Q: What does r²SCAN give for L10 NiPd (remark: doubtful)?
A: The total spin moment per formula unit is 0.00 μB.

Q: What does LDA give for Sc2Mn2CSi2 [No. 139] (remark: other calculations of this phase find no net moment)?
A: The total spin moment per formula unit is 4.03 μB.